DFT results

Calculations on V6O7F5 (space group C2) with r²SCAN+U yield a unit cell volume of 386.6 Å³, a number of atoms in the cell of 36 and a volume per atom of 10.74 Å³.
Calculations on tetraarsenic triselenide (space group Pnma) with r²SCAN+rVV10 yield a conventional cell volume of 793.8 Å³ and a number of formula units Z of 4.
With r²SCAN+rVV10, we obtain for In2SiTe5 (space group C2221) a volume of the unit cell of 1116 Å³, a number of atoms in the cell of 32 and a volume per atom of 34.87 Å³.
With DFT-LDA, we obtain for HfZrC2 (space group R-3m) a conventional cell volume (hexagonal axes) of 146.9 Å³, a number of atoms in the cell of 12 and a volume per atom of 12.24 Å³.
With rev-vdW-DF2, we obtain for AgAuGa2O4 (space group C2) a volume of the unit cell (16 atoms) of 250.7 Å³ and a volume per atom of 15.67 Å³.
Calculations on CsFe12Zn (space group Fm-3c) with DFT (PBE) yield a volume of the unit cell (112 atoms) of 1630 Å³.
Calculations on CuNiSn2 (space group P-3m1) with DFT (PBE) yield a unit cell volume (4 atoms) of 73.18 Å³.
With PET-MAD-S 1.6 (machine-learned potential), we obtain for Al4NPAs2 (space group P-42m) a unit cell volume of 147.4 Å³ and a number of formula units Z of 1.
With r2SCAN meta-GGA, we obtain for MgNi4Al2Sn (space group P4/mmm) a cell volume (8 atoms) of 104.4 Å³ and a volume per atom of 13.05 Å³.
With r²SCAN+rVV10, we obtain for K2AgZnF6 (space group I4/m) a volume of the conventional unit cell (Z = 2) of 287.4 Å³.
Calculations on RuNiAg2 (space group Fm-3m) with PET-OMat-S (machine-learned potential) yield a unit cell volume (Z = 4) of 245.1 Å³ and a volume per atom of 15.32 Å³.
With r2SCAN meta-GGA, we obtain for V2Rh (space group Fd-3m) a volume of the conventional unit cell of 315.9 Å³ and a number of formula units Z of 8.
With HSEsol, we obtain for K3CuS2 (space group Ibam) a unit cell volume (Z = 4) of 719.0 Å³ and a volume per atom of 29.96 Å³.
Calculations on NbS (space group F-43m) with WC yield a volume of the conventional unit cell (Z = 4) of 161.2 Å³.
Calculations on CdZn3Se2Te2 (space group R3m) with DFT (PBEsol) yield a cell volume (hexagonal axes) of 516.7 Å³ and a number of atoms in the cell of 24.
With r2SCAN meta-GGA, we obtain for AgZn (space group P4/mmm) a unit-cell volume (2 atoms) of 30.98 Å³.